Calculated properties

| Compound | Symmetry | Case | Functional | Remark | Result |
|---|---|---|---|---|---|
| LiSr3SbO6 | R-3c, rhombohedral | p-type carriers | r2SCAN+SOC | - | thermopower at 300 K for a doping level of 1e+18 cm⁻³ 699 μV/K; thermopower at 300 K for a doping level of 1e+19 cm⁻³ 501 μV/K; thermopower at 300 K for a doping level of 1e+20 cm⁻³ 305 μV/K; thermopower at 300 K for a doping level of 1e+21 cm⁻³ 126 μV/K |
| monoclinic GaAlO3 | - | p-type carriers | r2SCAN+SOC | - | thermopower at 300 K for a doping level of 1e+18 cm⁻³ 706 μV/K; thermopower at 300 K for a doping level of 1e+19 cm⁻³ 508 μV/K; thermopower at 300 K for a doping level of 1e+20 cm⁻³ 314 μV/K; thermopower at 300 K for a doping level of 1e+21 cm⁻³ 148 μV/K |
| Zn2TeSe | R3m, rhombohedral | free carriers (electrons) | HSE06+SOC | - | thermopower at 300 K for a doping level of 1e+18 cm⁻³ -246 μV/K; thermopower at 300 K for a doping level of 1e+19 cm⁻³ -89 μV/K; thermopower at 300 K for a doping level of 1e+20 cm⁻³ -25 μV/K |
| Cu2HgGeTeS3 | Cm, monoclinic | p-type carriers | r2SCAN+SOC | The undoped crystal's own electrons and holes change the coefficient by 10 μV/K or more up to 10¹⁸ per cm³ at 300 K, up to 10¹⁹ at 600 K and up to 10²⁰ at 900 K, and the second set's often at heavier doping and lower temperature too. Those values, of which some even have their sign reversed, hang on the gap, and on giving electrons and holes the same relaxation time. r2SCAN usually makes a gap too narrow. HSE06 gives these bands a gap of 0.80 eV | thermopower at 300 K for a doping level of 1e+18 cm⁻³ 422 μV/K; thermopower at 300 K for a doping level of 1e+19 cm⁻³ 349 μV/K; thermopower at 300 K for a doping level of 1e+20 cm⁻³ 196 μV/K; thermopower at 300 K for a doping level of 1e+21 cm⁻³ 73 μV/K |
| CaSc2O4 | Cmcm | holes | r2SCAN+SOC | - | thermopower at 300 K for a doping level of 1e+18 cm⁻³ 644 μV/K; thermopower at 300 K for a doping level of 1e+19 cm⁻³ 446 μV/K; thermopower at 300 K for a doping level of 1e+20 cm⁻³ 251 μV/K; thermopower at 300 K for a doping level of 1e+21 cm⁻³ 84 μV/K |
| Ge3Si13 | P1, triclinic | free carriers (electrons) | HSE06+SOC | - | thermopower at 300 K for a doping level of 1e+18 cm⁻³ -501 μV/K; thermopower at 300 K for a doping level of 1e+19 cm⁻³ -304 μV/K; thermopower at 300 K for a doping level of 1e+20 cm⁻³ -125 μV/K; thermopower at 300 K for a doping level of 1e+21 cm⁻³ -38 μV/K |
| claudetite (As2O3) | P21/c | holes | r2SCAN+SOC | - | thermopower at 300 K for a doping level of 1e+18 cm⁻³ 680 μV/K; thermopower at 300 K for a doping level of 1e+19 cm⁻³ 482 μV/K; thermopower at 300 K for a doping level of 1e+20 cm⁻³ 286 μV/K; thermopower at 300 K for a doping level of 1e+21 cm⁻³ 111 μV/K |
| Ag6Te2Se | C2/m, monoclinic | p-type carriers | r2SCAN+SOC | The undoped crystal's own electrons and holes change the coefficient by 10 μV/K or more up to 10¹⁹ per cm³ at 300 K, up to 10²⁰ at 600 K and up to 10²⁰ at 900 K, and the second set's often at heavier doping and lower temperature too. Those values, of which some even have their sign reversed, hang on the gap, and on giving electrons and holes the same relaxation time. r2SCAN usually makes a gap too narrow. HSE06 gives these bands a gap of 0.07 eV | thermopower at 300 K for a doping level of 1e+18 cm⁻³ -13 μV/K; thermopower at 300 K for a doping level of 1e+19 cm⁻³ 205 μV/K; thermopower at 300 K for a doping level of 1e+20 cm⁻³ 110 μV/K; thermopower at 300 K for a doping level of 1e+21 cm⁻³ 36 μV/K |
| Ag3Hg2In3Te8 | P-4, tetragonal | free carriers (electrons) | HSE06+SOC | - | thermopower at 300 K for a doping level of 1e+18 cm⁻³ -145 μV/K; thermopower at 300 K for a doping level of 1e+19 cm⁻³ -48 μV/K |
| AlZrSbO6 | P42nm, tetragonal | free carriers (electrons) | r2SCAN+SOC | - | thermopower at 300 K for a doping level of 1e+18 cm⁻³ -501 μV/K; thermopower at 300 K for a doping level of 1e+19 cm⁻³ -305 μV/K; thermopower at 300 K for a doping level of 1e+20 cm⁻³ -131 μV/K; thermopower at 300 K for a doping level of 1e+21 cm⁻³ -42 μV/K |
| SrAl2(PO4)2F2 | P212121, orthorhombic | p-type carriers | HSE06+SOC | The holes are so heavy that they may hop rather than move in bands, which the calculation assumes | thermopower at 300 K for a doping level of 1e+18 cm⁻³ 738 μV/K; thermopower at 300 K for a doping level of 1e+19 cm⁻³ 540 μV/K; thermopower at 300 K for a doping level of 1e+20 cm⁻³ 343 μV/K; thermopower at 300 K for a doping level of 1e+21 cm⁻³ 156 μV/K |
| Cd2TeSe | R3m | holes | HSE06+SOC | - | thermopower at 300 K for a doping level of 1e+18 cm⁻³ 382 μV/K; thermopower at 300 K for a doping level of 1e+19 cm⁻³ 199 μV/K; thermopower at 300 K for a doping level of 1e+20 cm⁻³ 77 μV/K; thermopower at 300 K for a doping level of 1e+21 cm⁻³ 25 μV/K |
| As2Se2S | R-3m, rhombohedral | p-type carriers | r2SCAN+SOC | The undoped crystal's own electrons and holes change the coefficient by 10 μV/K or more up to 10¹⁸ per cm³ at 600 K and up to 10¹⁹ at 900 K, and the second set's often at heavier doping and lower temperature too. Those values hang on the gap, and on giving electrons and holes the same relaxation time. r2SCAN usually makes a gap too narrow. HSE06 gives these bands a gap of 0.80 eV | thermopower at 300 K for a doping level of 1e+18 cm⁻³ 535 μV/K; thermopower at 300 K for a doping level of 1e+19 cm⁻³ 346 μV/K; thermopower at 300 K for a doping level of 1e+20 cm⁻³ 182 μV/K; thermopower at 300 K for a doping level of 1e+21 cm⁻³ 58 μV/K |
| LaAg2BiO2Se2 | P4mm, tetragonal | free carriers (electrons) | r2SCAN+SOC | The undoped crystal's own electrons and holes change the coefficient by 10 μV/K or more up to 10¹⁸ per cm³ at 600 K and up to 10¹⁹ at 900 K, and the second set's often at heavier doping and lower temperature too. Those values hang on the gap, and on giving electrons and holes the same relaxation time. r2SCAN usually makes a gap too narrow. HSE06 gives these bands a gap of 0.92 eV | thermopower at 300 K for a doping level of 1e+18 cm⁻³ -320 μV/K; thermopower at 300 K for a doping level of 1e+19 cm⁻³ -139 μV/K; thermopower at 300 K for a doping level of 1e+20 cm⁻³ -39 μV/K |
| La2SnO5 | Pbam, orthorhombic | free carriers (electrons) | HSE06+SOC | - | thermopower at 300 K for a doping level of 1e+18 cm⁻³ -379 μV/K; thermopower at 300 K for a doping level of 1e+19 cm⁻³ -191 μV/K; thermopower at 300 K for a doping level of 1e+20 cm⁻³ -60 μV/K |
| iridium sesquiselenide | R-3c, rhombohedral | p-type carriers | HSE06+SOC | - | thermopower at 300 K for a doping level of 1e+18 cm⁻³ 365 μV/K; thermopower at 300 K for a doping level of 1e+19 cm⁻³ 185 μV/K; thermopower at 300 K for a doping level of 1e+20 cm⁻³ 99 μV/K; thermopower at 300 K for a doping level of 1e+21 cm⁻³ 62 μV/K |
| CuAuS4 | P2/c | electrons | HSE06+SOC | - | thermopower at 300 K for a doping level of 1e+18 cm⁻³ -493 μV/K; thermopower at 300 K for a doping level of 1e+19 cm⁻³ -312 μV/K; thermopower at 300 K for a doping level of 1e+20 cm⁻³ -186 μV/K; thermopower at 300 K for a doping level of 1e+21 cm⁻³ -60 μV/K |
| silver(I) orthoborate | R-3c, rhombohedral | p-type carriers | r2SCAN+SOC | The undoped crystal's own electrons and holes change the coefficient by 10 μV/K or more up to 10¹⁸ per cm³ at 900 K, and the second set's often at heavier doping and lower temperature too. Those values hang on the gap, and on giving electrons and holes the same relaxation time. r2SCAN usually makes a gap too narrow. HSE06 gives these bands a gap of 2.20 eV | thermopower at 300 K for a doping level of 1e+18 cm⁻³ 724 μV/K; thermopower at 300 K for a doping level of 1e+19 cm⁻³ 526 μV/K; thermopower at 300 K for a doping level of 1e+20 cm⁻³ 327 μV/K; thermopower at 300 K for a doping level of 1e+21 cm⁻³ 125 μV/K |
| skutterudite ThOs4As12 | - | p-type carriers | HSE06+SOC | - | thermopower at 300 K for a doping level of 1e+18 cm⁻³ 360 μV/K; thermopower at 300 K for a doping level of 1e+19 cm⁻³ 174 μV/K; thermopower at 300 K for a doping level of 1e+20 cm⁻³ 60 μV/K |
| Cu(C4H4N2)(SCN) | P21 | holes | HSE06+SOC | - | thermopower at 300 K for a doping level of 1e+18 cm⁻³ 573 μV/K; thermopower at 300 K for a doping level of 1e+19 cm⁻³ 375 μV/K; thermopower at 300 K for a doping level of 1e+20 cm⁻³ 179 μV/K; thermopower at 300 K for a doping level of 1e+21 cm⁻³ 77 μV/K |
| BiSc3(BO3)4 | R32, rhombohedral | p-type carriers | HSE06+SOC | - | thermopower at 300 K for a doping level of 1e+18 cm⁻³ 680 μV/K; thermopower at 300 K for a doping level of 1e+19 cm⁻³ 482 μV/K; thermopower at 300 K for a doping level of 1e+20 cm⁻³ 285 μV/K; thermopower at 300 K for a doping level of 1e+21 cm⁻³ 105 μV/K |
| bismuth tetratitanate | C2/c, monoclinic | free carriers (electrons) | r2SCAN+SOC | - | thermopower at 300 K for a doping level of 1e+18 cm⁻³ -594 μV/K; thermopower at 300 K for a doping level of 1e+19 cm⁻³ -397 μV/K; thermopower at 300 K for a doping level of 1e+20 cm⁻³ -208 μV/K; thermopower at 300 K for a doping level of 1e+21 cm⁻³ -65 μV/K |
| KNa2AuO2 | Pnnm, orthorhombic | free carriers (electrons) | r2SCAN+SOC | - | thermopower at 300 K for a doping level of 1e+18 cm⁻³ -628 μV/K; thermopower at 300 K for a doping level of 1e+19 cm⁻³ -430 μV/K; thermopower at 300 K for a doping level of 1e+20 cm⁻³ -239 μV/K; thermopower at 300 K for a doping level of 1e+21 cm⁻³ -86 μV/K |
| Ga3AlP4 | P-43m | holes | r2SCAN+SOC | - | thermopower at 300 K for a doping level of 1e+18 cm⁻³ 538 μV/K; thermopower at 300 K for a doping level of 1e+19 cm⁻³ 343 μV/K; thermopower at 300 K for a doping level of 1e+20 cm⁻³ 168 μV/K; thermopower at 300 K for a doping level of 1e+21 cm⁻³ 48 μV/K |
| Mg2HgTe3 | Cc, monoclinic | free carriers (electrons) | r2SCAN+SOC | - | thermopower at 300 K for a doping level of 1e+18 cm⁻³ -270 μV/K; thermopower at 300 K for a doping level of 1e+19 cm⁻³ -106 μV/K; thermopower at 300 K for a doping level of 1e+20 cm⁻³ -43 μV/K |
| SnTaNbO6 | Cm | electrons | HSE06+SOC | - | thermopower at 300 K for a doping level of 1e+18 cm⁻³ -550 μV/K; thermopower at 300 K for a doping level of 1e+19 cm⁻³ -354 μV/K; thermopower at 300 K for a doping level of 1e+20 cm⁻³ -170 μV/K; thermopower at 300 K for a doping level of 1e+21 cm⁻³ -53 μV/K |
| Y3NbO7 | P-1, triclinic | p-type carriers | r2SCAN+SOC | - | thermopower at 300 K for a doping level of 1e+18 cm⁻³ 690 μV/K; thermopower at 300 K for a doping level of 1e+19 cm⁻³ 492 μV/K; thermopower at 300 K for a doping level of 1e+20 cm⁻³ 298 μV/K; thermopower at 300 K for a doping level of 1e+21 cm⁻³ 124 μV/K |
| BT2 | Pnma, orthorhombic | p-type carriers | r2SCAN+SOC | The holes are so heavy that they may hop rather than move in bands, which the calculation assumes | thermopower at 300 K for a doping level of 1e+18 cm⁻³ 772 μV/K; thermopower at 300 K for a doping level of 1e+19 cm⁻³ 573 μV/K; thermopower at 300 K for a doping level of 1e+20 cm⁻³ 375 μV/K; thermopower at 300 K for a doping level of 1e+21 cm⁻³ 174 μV/K |
| sodium metagallate | Pna21, orthorhombic | free carriers (electrons) | r2SCAN+SOC | - | thermopower at 300 K for a doping level of 1e+18 cm⁻³ -365 μV/K; thermopower at 300 K for a doping level of 1e+19 cm⁻³ -179 μV/K; thermopower at 300 K for a doping level of 1e+20 cm⁻³ -52 μV/K |
| K2SiAs2 | Ibam | holes | r2SCAN+SOC | - | thermopower at 300 K for a doping level of 1e+18 cm⁻³ 558 μV/K; thermopower at 300 K for a doping level of 1e+19 cm⁻³ 362 μV/K; thermopower at 300 K for a doping level of 1e+20 cm⁻³ 182 μV/K; thermopower at 300 K for a doping level of 1e+21 cm⁻³ 60 μV/K |
| MgSnAsP | I212121, orthorhombic | free carriers (electrons) | r2SCAN+SOC | - | thermopower at 300 K for a doping level of 1e+18 cm⁻³ -241 μV/K; thermopower at 300 K for a doping level of 1e+19 cm⁻³ -88 μV/K; thermopower at 300 K for a doping level of 1e+20 cm⁻³ -70 μV/K |